First-principles data

crystal & symmetry & case & theory & remark & result \\
\hline
potassium monophosphide (KP) & P2$_{1}$2$_{1}$2$_{1}$ & at 300 kelvin & r²SCAN+rVV10 & - & κ$_{lat}$ (a axis) 1.7 W/m·K; b-axis lattice thermal conductivity 0.88 W/m·K; lattice thermal conductivity along the c axis 0.89 W/m·K \\
Na2Sr3CeS6 & C2/m & - & r²SCAN+rVV10 & - & nearest-neighbour Ce–S distance 2.75 Å; nearest-neighbour Na–S distance 2.93 Å; nearest-neighbour Sr–S distance 2.93 Å \\
Sr$_{3}$Ag$_{2}$Fe$_{2}$O$_{5}$S$_{2}$ & I4/mmm & - & DFT-r2SCAN & - & cell volume per atom 15.4 Å³/atom \\
Pd$_{9}$Zn$_{2}$Bi & P4/mmm & - & DFT-r2SCAN & - & incompressibility 159 GPa \\
PtGe on Ge(001) & - & - & DFT-r2SCAN & - & specific interface energy γ$_{i}$ 0.80 J/m² \\
PdP$_{2}$O$_{6}$ & Pmna & electrons & r²SCAN with spin–orbit coupling & The electrons are so heavy that they may hop rather than move in bands, which the calculation assumes & thermoelectric power at 300 K and a carrier density of 1e+18 cm⁻³ -745 μV K⁻¹; thermoelectric power at 300 K and a carrier density of 1e+19 cm⁻³ -546 μV K⁻¹; thermoelectric power at 300 K and a carrier density of 1e+20 cm⁻³ -348 μV K⁻¹; thermoelectric power at 300 K and a carrier density of 1e+21 cm⁻³ -155 μV K⁻¹ \\
zirconium disilicide (001)/hafnium silicate (110) interface & - & - & r²SCAN+rVV10 with HSE06 band edges & this method failed a lab check: a barrier's change between two metals on one substrate & electron injection barrier 1.93 eV; hole injection barrier 5.36 eV \\
ordered Hg$_{0.5}$Zn$_{0.5}$S & Cm & substitutional Al impurity at the Zn site, 2a site (0.49, 0, 0.48), most favorable growth conditions for the defect & r²SCAN with HSE06 band edges & - & charge-state +1 formation energy (E$_{F}$ at the VB maximum) -1.05 eV; charge-state 0 formation energy (E$_{F}$ at the VB maximum) 0.46 eV \\
MgAl$_{2}$Te$_{3}$Se & P1 & holes & r²SCAN with spin–orbit coupling & - & thermoelectric power at 900 K and a carrier density of 1e+18 cm⁻³ 741 μV K⁻¹; thermoelectric power at 900 K and a carrier density of 1e+19 cm⁻³ 542 μV K⁻¹; thermoelectric power at 900 K and a carrier density of 1e+20 cm⁻³ 347 μV K⁻¹; thermoelectric power at 900 K and a carrier density of 1e+21 cm⁻³ 162 μV K⁻¹ \\
Ti$_{3}$GaC & Pm$\bar{3}$m & - & DFT-r2SCAN & - & nearest-neighbour Ti–C distance 2.07 Å; nearest-neighbour Ti–Ga distance 2.93 Å \\
Mn2CrV3(PO4)6 & P1 & - & r²SCAN+U & - & electric field gradient V$_{zz}$ at Cr 0.56 ×10²¹ V/m²; EFG asymmetry parameter η at the Cr site 0.39; Cr quadrupolar coupling constant C$_{Q}$ (absolute value) 2.04 MHz; frequency of the uppermost Cr NQR line 1.04 MHz \\
rhenium(10$\bar{1}$1)/LSO(20$\bar{1}$) & - & - & r²SCAN+rVV10 & this method failed a lab check: work of separation & work of separation W$_{sep}$ 1.65 J/m² \\
PbIr4S8 & C2 & - & r²SCAN shifted to the HSE06 gap & - & theoretical E$_{onset}$ − E$_{g}$ 0.73 eV; optical absorption edge at 10 μm⁻¹ (direct transitions only) 1.82 eV; direct-transition absorption coefficient α(589 nm) 11 per μm; ideal solar cell efficiency for a 0.5 μm thick absorber with direct absorption only 8.7 % \\
TaNb$_{3}$V$_{4}$Al$_{4}$ & Pmm2 & +1% biaxial (001) strain at constant perpendicular cell length & DFT-r2SCAN & - & mean distance to the closest neighbouring atom 2.670 Å; d$_{min}$(Al–first shell) 2.569 Å; d$_{max}$ from Al to its first coordination shell 3.049 Å \\
FePd$_{6}$Te & P4/mmm & - & DFT-r2SCAN & - & cell volume per atom 15.6 Å³/atom \\
LaAcN2 & Pmn21 & (010) surface & band alignment in G0W0 (on r²SCAN's bands) & - & IP (G0W0, most stable surface) 3.01 eV; surface EA (G0W0) 1.47 eV \\